Formula & Symmetry & Theory & Result \\
\hline
cubic perovskite IrSrO$_{3}$ & Pm$\bar{3}$m & r²SCAN & density ρ 8.77 g cm⁻³; E$_{hull}$ (compound itself excluded from the hull) 144 meV per atom; E$_{coh}$ 5.19 eV atom⁻¹; N(E$_{F}$) 0.49 per eV per atom \\
Au$_{3}$MnSc$_{2}$ & C2/m & r²SCAN & density ρ 10.97 g cm⁻³; E$_{coh}$ 4.30 eV atom⁻¹; N(E$_{F}$) 0.517 per eV per atom \\
tetragonal VPbO$_{3}$ & - & r²SCAN+U & density ρ 7.42 g cm⁻³ \\
Ir$_{2}$Lu$_{3}$Li$_{7}$ & P4/mmm & r²SCAN & density ρ 6.33 g cm⁻³; E$_{coh}$ 3.53 eV atom⁻¹; N(E$_{F}$) 0.498 per eV per atom \\
Rb3TlF6 & Fm-3m & r²SCAN & density ρ 4.42 g cm⁻³; E$_{hull}$ (compound itself excluded from the hull) 58 meV per atom; E$_{coh}$ 3.56 eV atom⁻¹ \\
TlNaCs$_{2}$F$_{6}$ & Fm$\bar{3}$m & r²SCAN+rVV10 & density ρ 5.71 g cm⁻³; E$_{hull}$ (compound itself excluded from the hull) -65 meV per atom; E$_{coh}$ 3.76 eV atom⁻¹ \\
GaNaSi$_{2}$O$_{6}$ & C2/c & r²SCAN & density ρ 3.89 g cm⁻³; E$_{hull}$ (compound itself excluded from the hull) -20 meV per atom; E$_{coh}$ 5.72 eV atom⁻¹ \\
Co$_{4}$Ni$_{3}$O$_{9}$ & Imm2 & r²SCAN+U & density ρ 6.03 g cm⁻³; E$_{hull}$ (compound itself excluded from the hull) 118 meV per atom \\
FeRbTe$_{2}$ & F222 & r²SCAN+rVV10 & density ρ 4.92 g cm⁻³; E$_{coh}$ 3.29 eV atom⁻¹ \\
VThN$_{3}$ & Pm$\bar{3}$m & r²SCAN & density ρ 9.47 g cm⁻³; E$_{coh}$ 6.38 eV atom⁻¹; N(E$_{F}$) 0.157 per eV per atom \\
LiCuBr2 & I-42d & r²SCAN & density ρ 4.03 g cm⁻³; E$_{hull}$ (compound itself excluded from the hull) 30 meV per atom; E$_{coh}$ 3.06 eV atom⁻¹ \\
KICl2 & P63/mmc & GGA-PBE & density ρ 2.29 g cm⁻³; E$_{hull}$ (compound itself excluded from the hull) 27 meV per atom; E$_{coh}$ 2.36 eV atom⁻¹ \\